Computed values

Within LDA, SbNTe (P2_1/c, monoclinic) is found to have a unit cell volume of 373.3 Å³ and a number of atoms in the cell of 12. zircon-type ZrSiO4 was studied in GGA-PBEsol, where its unit cell volume equals 261.9 Å³, its number of atoms in the cell equals 24 and its volume per atom equals 10.91 Å³.